Calculations on LaRhO3 (No. 62) with PBEsol yield a calculated Eg (direct) of 0.56 eV. Measurements on LaRhO3 (Pnma) find a band gap of 1.35 eV.
Calculations on La6Ti3S14 (No. 143) with HSE06 yield a calculated Eg (direct) of 1.10 eV.